Compound, Space group, Theory, Computed minimum direct band gap with spin-orbit coupling [eV]
C12H12Cl4N2O2U, No. 2, r²SCAN+rVV10, 2.24